[r2SCAN] Sc2ZrAu4Zn2 in Amm2: electrons per atom (filled shells, Zn 3d) = 10, band centre from the Fermi level (filled shells, Zn 3d) = -7.36 eV
[r²SCAN+U] rhombohedral Ni(SO4)2 in R3, #146: elastic constant (C11) = 38.0 GPa, elastic constant (C12) = 11.8 GPa, elastic constant (C13) = 14.2 GPa, elastic constant (C33) = 38.7 GPa, elastic constant (C44) = 16.8 GPa, elastic constant (C14) = -0.4 GPa